First-principles data

With PBEsol, we obtain for BaSrHgSb2 in Cmc2_1 a cell volume V of 677.9 Å³ and a number of formula units Z of 4.
With r²SCAN, we obtain for HfPd9Te2 in P4/mmm a volume of the unit cell of 199.0 Å³ and a number of formula units Z of 1.
With MS-B86bl, we obtain for Zr3Si in Pm-3n a cell volume V of 160.5 Å³, a number of atoms in the cell of 8 and a volume per atom of 20.06 Å³.
With r2SCAN+D3(BJ), we obtain for Hf2Zr3S7Se3 in Cm a unit cell volume of 704.3 Å³ and a number of formula units Z of 2.
Calculations on CuScS2 in I-42d with r²SCAN yield a unit cell volume (Z = 4) of 333.9 Å³ and a volume per atom of 20.87 Å³.
With r²SCAN, we obtain for Ni8Ga2Sb in C2/m a volume of the unit cell of 258.5 Å³, a number of formula units Z of 2 and a volume per atom of 11.75 Å³.
Calculations on SbBN2 in P-6m2 with LDA yield a volume of the unit cell of 47.73 Å³, a number of formula units Z of 1 and a volume per atom of 11.93 Å³.
With rVV10, we obtain for PdSnS4 in C2/m a unit-cell volume (Z = 2) of 255.4 Å³.